{"compound": "Ba4RhNBr2", "space_group": "P2/m, no. 10", "method": "r2SCAN+rVV10", "electrons per atom (filled shells, Br 4p)": 5.7, "band centre from the valence band top (filled shells, Br 4p) [eV]": -4.36}
{"compound": "Na4CP2O7·2H2O", "space_group": "P-4, no. 81", "system": "C and O on each other's sites, charge: 0", "method": "r2SCAN+rVV10", "remark": "ends as another defect, in which an exchanged atom lies far from the site that it was given", "energy to exchange two nearby atoms [eV]": 2.92}